1. Rb2NaZrOF5 (I4mm): r2SCAN E_above_hull 11 meV/atom, cohesive energy (E_coh) 4.92 eV per atom, mass per unit volume 3.99 g/cm³
2. CuSbOSe (Aem2, no. 39): r2SCAN E_above_hull 73 meV/atom, cohesive energy (E_coh) 3.59 eV per atom, mass per unit volume 6.48 g/cm³, ΔH_f (incl. SOC) -0.627 eV per atom